At the r²SCAN with HSE06 band edges level, N(O) in ordered Ba0.5Sr0.5ZnOSe (space group P3m1) (1c (2/3, 1/3, 0.93), at the chemical potentials most favorable to the defect) shows an energy of formation for net charge +1 with the electron chemical potential at the VBM of 2.42 eV, an energy of formation for net charge 0 with the electron chemical potential at the VBM of 2.97 eV and an energy of formation for net charge -1 with the electron chemical potential at the VBM of 4.80 eV.

According to r²SCAN with HSE06 band edges, H(i) in Bi1 Ru1 Se1 (space group P21/c) (under the most favorable growth conditions for the defect) has an energy of formation for net charge +1 with the electron chemical potential at the VBM of 0.73 eV and an energy of formation for net charge 0 with the electron chemical potential at the VBM of 1.67 eV.

At the r²SCAN with HSE06 band edges level, Y(i) in yttrium oxyfluoride (space group P21/c) (under the most favorable growth conditions for the defect) (remark: further charges may be stable) shows an energy of formation for net charge +3 with the electron chemical potential at the VBM of -8.31 eV, an energy of formation for net charge +2 with the electron chemical potential at the VBM of -4.38 eV, an energy of formation for net charge 0 with the electron chemical potential at the VBM of 5.62 eV, an energy of formation for net charge -1 with the electron chemical potential at the VBM of 11.63 eV and an energy of formation for net charge -2 with the electron chemical potential at the VBM of 17.54 eV.

At the r²SCAN with HSE06 band edges level, Ga(Al) in Al1 Ga2 N3 (space group Imm2) (under the most favorable growth conditions for the defect) shows an energy of formation for net charge 0 with the electron chemical potential at the VBM of 0.07 eV.

According to r²SCAN+rVV10 with HSE06 band edges, F(Se) in 3R-molybdenum sulfide selenide (space group R3m) (under the most favorable growth conditions for the defect) has an energy of formation for net charge +1 with the electron chemical potential at the VBM of 0.70 eV, an energy of formation for net charge 0 with the electron chemical potential at the VBM of 1.35 eV and an energy of formation for net charge -1 with the electron chemical potential at the VBM of 2.53 eV.

According to r²SCAN with HSE06 band edges, Sm(Hf) in Hf2 N2 O1 (space group I4/mmm) (under the most favorable growth conditions for the defect) (remark: further charges may be stable) has an energy of formation for net charge +1 with the electron chemical potential at the VBM of 4.15 eV, an energy of formation for net charge 0 with the electron chemical potential at the VBM of 3.70 eV and an energy of formation for net charge -1 with the electron chemical potential at the VBM of 3.79 eV.

At the r²SCAN with HSE06 band edges level, V(In) in In1 S6 Sc3 (space group R3) (under the most favorable growth conditions for the defect) (remark: further charges may be stable) shows an energy of formation for net charge +3 with the electron chemical potential at the VBM of 0.97 eV, an energy of formation for net charge +1 with the electron chemical potential at the VBM of 1.74 eV, an energy of formation for net charge 0 with the electron chemical potential at the VBM of 3.36 eV, an energy of formation for net charge -1 with the electron chemical potential at the VBM of 3.61 eV and an energy of formation for net charge -3 with the electron chemical potential at the VBM of 5.41 eV.

At the r²SCAN+rVV10 with HSE06 band edges level, Cl(S) in 1T-titanium disulfide (under the most favorable growth conditions for the defect) shows an energy of formation for net charge +1 with the electron chemical potential at the VBM of -0.37 eV and an energy of formation for net charge 0 with the electron chemical potential at the VBM of 0.25 eV.

According to r²SCAN with HSE06 band edges, Pr(Sr) in O3 Sr1 Zn2 (space group Immm) (under the most favorable growth conditions for the defect) has an energy of formation for net charge +1 with the electron chemical potential at the VBM of -1.68 eV and an energy of formation for net charge 0 with the electron chemical potential at the VBM of 1.29 eV.

According to r²SCAN with HSE06 band edges, Zn(Ti) in ilmenite-type zinc metatitanate (under the most favorable growth conditions for the defect) has an energy of formation for net charge -2 with the electron chemical potential at the VBM of 5.88 eV.

According to r²SCAN with HSE06 band edges, Mg on Ga's site in Ga27As26N (space group P1) (site 1a at 0.7 0.38 0.38, in the growth that favours it most) has an energy of formation for net charge 0 with the electron chemical potential at the VBM of 0.51 eV and an energy of formation for net charge -1 with the electron chemical potential at the VBM of 0.54 eV.

According to r²SCAN+rVV10 with HSE06 band edges, Sb(In) in ordered In0.5Al0.5Sb (space group P-4m2) (under the most favorable growth conditions for the defect) (remark: further charges may be stable) has an energy of formation for net charge +2 with the electron chemical potential at the VBM of 0.53 eV, an energy of formation for net charge +1 with the electron chemical potential at the VBM of 0.79 eV and an energy of formation for net charge 0 with the electron chemical potential at the VBM of 1.43 eV.